DFT results

CsPtHg$_3$ (1 1 0) (Pm-3m) | r2SCAN meta-GGA | vacuum work function: 3.21 eV
Ag5ZnGa2 (Immm) | r2SCAN meta-GGA | density of states at the Fermi level: 0.28 per eV per atom
BaSr$_5$Te$_6$ (C2/m) | r2SCAN+rVV10 | r.m.s. amplitude of vibration of tellurium parallel to the a axis at 298 K: 0.108 angstrom | root mean square displacement (RMSD) of Te along the crystallographic b axis at 298 K: 0.108 angstrom | root mean square atomic displacement (Te, ∥ c, 298 K): 0.108 angstrom
Ca$_2$InN (Cmcm), XPS N 1s signal | HSE06 hybrid DFT | E$_B$ referred to the Fermi level: 393.62 eV
YB$_2$C (P4$_2$/mbc) | r2SCAN meta-GGA | imaginary part of the interband dielectric function at 0.5 eV: 99 | imaginary part of the interband dielectric function at 0.75 eV: 27 | imaginary part of the interband dielectric function at 1 eV: 20 | imaginary part of the interband dielectric function at 1.25 eV: 15 | imaginary part of the interband dielectric function at 1.5 eV: 12 | imaginary part of the interband dielectric function at 2 eV: 7.0
Na$_2$LiAlF$_6$ (P2$_1$/c), T = 300 K | r2SCAN meta-GGA | median mean free path of heat carriers: 12 nm | median phonon group velocity (heat-carrying modes): 3.2 km s⁻¹ | median τ of heat-carrying phonons: 3.3 ps
Sr$_2$ZrPt$_4$Ga$_3$ (P-4m2) | r2SCAN meta-GGA | average Bader volume per Sr atom: 17.9 Å³ | average Bader volume per Zr atom: 15.4 Å³ | average Bader volume per Pt atom: 26.5 Å³ | average Bader volume per Ga atom: 15.8 Å³
AgPS (Pnma), (100) surface, ending in S over Ag | r2SCAN meta-GGA | onset of empty surface states below the bulk CB edge: 0.14 eV | isotropic surface stress f (tensile positive): 0.2 N/m